Simulation summary

TiFeSr$_{2}$O$_{6}$ [P4/mmm, no. 123]; r2SCAN+U; bulk over shear modulus 1.59; longitudinal sound speed 7.79 km/s; transverse sound speed 4.55 km/s; mean sound speed 5.05 km/s; Debye temperature 662 K; minimum lattice thermal conductivity 1.8 W/(m K)
RhCo$_{4}$Ta [F-43m, no. 216]; r2SCAN meta-GGA (remark: metallic, and in good metals electrons carry most of the heat); bulk over shear modulus 3.01; longitudinal sound speed 5.35 km/s; transverse sound speed 2.57 km/s; mean sound speed 2.88 km/s; Debye temperature 372 K; minimum lattice thermal conductivity 1.1 W/(m K)
SrCa2S3 [P-3m1]; r2SCAN meta-GGA; bulk over shear modulus 1.46; longitudinal sound speed 6.11 km/s; transverse sound speed 3.66 km/s; mean sound speed 4.04 km/s; Debye temperature 414 K; minimum lattice thermal conductivity 0.88 W/(m K)
InCu$_{3}$Pd$_{12}$ [P4/mmm, no. 123]; r2SCAN meta-GGA (remark: metallic, and in good metals electrons carry most of the heat); bulk over shear modulus 3.81; longitudinal sound speed 4.57 km/s; transverse sound speed 2.02 km/s; mean sound speed 2.27 km/s; Debye temperature 277 K; minimum lattice thermal conductivity 0.80 W/(m K)
ScCuSe$_{2}$ [C2/m, no. 12]; r2SCAN meta-GGA; bulk over shear modulus 1.82; longitudinal sound speed 4.48 km/s; transverse sound speed 2.52 km/s; mean sound speed 2.81 km/s; Debye temperature 304 K; minimum lattice thermal conductivity 0.70 W/(m K)
AlZnNi$_{4}$Hf$_{2}$ [P-3m1, no. 164]; r2SCAN meta-GGA (remark: metallic, and in good metals electrons carry most of the heat); bulk over shear modulus 2.62; longitudinal sound speed 5.01 km/s; transverse sound speed 2.52 km/s; mean sound speed 2.83 km/s; Debye temperature 349 K; minimum lattice thermal conductivity 0.96 W/(m K)
SrBiSb [P21/m]; r2SCAN+rVV10 (remark: metallic, and in good metals electrons carry most of the heat); bulk over shear modulus 1.88; longitudinal sound speed 2.91 km/s; transverse sound speed 1.62 km/s; mean sound speed 1.81 km/s; Debye temperature 168 K; minimum lattice thermal conductivity 0.33 W/(m K)
Pd$_{3}$LaSe$_{4}$ [Pm-3n, no. 223]; r2SCAN meta-GGA (remark: metallic, and in good metals electrons carry most of the heat); bulk over shear modulus 3.33; longitudinal sound speed 4.21 km/s; transverse sound speed 1.95 km/s; mean sound speed 2.20 km/s; Debye temperature 233 K; minimum lattice thermal conductivity 0.57 W/(m K)
NiTa$_{2}$Se$_{7}$ [C2/m, no. 12]; r2SCAN+rVV10 (remark: metallic, and in good metals electrons carry most of the heat); bulk over shear modulus 1.64; longitudinal sound speed 3.07 km/s; transverse sound speed 1.78 km/s; mean sound speed 1.98 km/s; Debye temperature 211 K; minimum lattice thermal conductivity 0.48 W/(m K)
AuRhSr$_{4}$ [P4/mmm, no. 123]; r2SCAN meta-GGA (remark: metallic, and in good metals electrons carry most of the heat); bulk over shear modulus 2.73; longitudinal sound speed 2.98 km/s; transverse sound speed 1.48 km/s; mean sound speed 1.66 km/s; Debye temperature 152 K; minimum lattice thermal conductivity 0.31 W/(m K)
K2Li14Pb3O14 [Immm]; r2SCAN meta-GGA; bulk over shear modulus 1.88; longitudinal sound speed 5.40 km/s; transverse sound speed 3.01 km/s; mean sound speed 3.36 km/s; Debye temperature 447 K; minimum lattice thermal conductivity 1.3 W/(m K)
SnHgCu$_{2}$S$_{4}$ [Pmn2$_{1}$, no. 31]; r2SCAN meta-GGA; bulk over shear modulus 2.81; longitudinal sound speed 4.30 km/s; transverse sound speed 2.11 km/s; mean sound speed 2.37 km/s; Debye temperature 255 K; minimum lattice thermal conductivity 0.62 W/(m K)
Hf2CoSb [P21/m]; r2SCAN meta-GGA (remark: metallic, and in good metals electrons carry most of the heat); bulk over shear modulus 1.82; longitudinal sound speed 4.32 km/s; transverse sound speed 2.43 km/s; mean sound speed 2.71 km/s; Debye temperature 300 K; minimum lattice thermal conductivity 0.71 W/(m K)
ordered Zr$_{0.5}$Ti$_{0.5}$O$_{2}$ [P2/c, no. 13]; r2SCAN meta-GGA; bulk over shear modulus 2.32; longitudinal sound speed 7.75 km/s; transverse sound speed 4.05 km/s; mean sound speed 4.53 km/s; Debye temperature 615 K; minimum lattice thermal conductivity 1.8 W/(m K)
La(H$_{2}$PO$_{2}$)$_{3}$·H$_{2}$O [P-1, no. 2]; r2SCAN+rVV10; bulk over shear modulus 2.63; longitudinal sound speed 3.78 km/s; transverse sound speed 1.90 km/s; mean sound speed 2.13 km/s; Debye temperature 282 K; minimum lattice thermal conductivity 0.83 W/(m K)
orthorhombic Ru$_{2}$Ge$_{3}$; r2SCAN meta-GGA; bulk over shear modulus 1.77; longitudinal sound speed 5.94 km/s; transverse sound speed 3.38 km/s; mean sound speed 3.75 km/s; Debye temperature 451 K; minimum lattice thermal conductivity 1.2 W/(m K) [experiment: Debye temperature = 435 K (room-temperature modification, 1.5 to 5 K, calorimetric, heat capacity)]